Simulation summary

Na2Sb3Te6 (C2/m) / r²SCAN+rVV10 / ρ_calc 5.47 g cm⁻³ / cohesive energy per atom 2.72 eV/atom / N(E_F) 0.389 per eV per atom
Rb-Au-Bi compound Rb2AuBi (Cmcm) / rev-vdW-DF2 / calculated band-gap energy 0.77 eV
Hf-Hg compound Hf2Hg (I4/mmm), (101) slab, Hf-terminated, with Hg beneath / r²SCAN / electron work function 3.47 eV
silver manganese indium telluride AgMn2InTe4 (I-42m) / SevenNet-l3i5 (machine-learned potential) / lowest q = 0 optical phonon frequency ν_opt (minus sign if imaginary) 43.57 cm^-1
La4BiSbN (Cmcm) / r²SCAN+rVV10 / mean atomic volume 29.7 Å3/atom
Y3SiO (Pnma) / r²SCAN (remark: metallic, and in good metals electrons carry most of the heat) / Pugh's ratio B/G 1.57 / compressional wave velocity 5.74 km s⁻¹ / transverse acoustic velocity 3.37 km s⁻¹ / Debye velocity 3.73 km s⁻¹ / Debye temperature θ_D 404 K / minimum lattice thermal conductivity 0.92 W/m·K
CsSrP (P4/nmm) / r²SCAN+rVV10 / inverse volume compressibility 21.6 GPa
Ga3Al3N5P (Pmm2), -0.5% uniaxial strain along [010] / r²SCAN / a-axis length 3.268 angstrom / b 3.258 angstrom / cell parameter along the c axis 13.69 angstrom / ρ_calc 4.455 g cm⁻³ / mean nearest-neighbour (NN) spacing 1.962 angstrom / shortest Ga–X distance (X in the first shell) 1.964 angstrom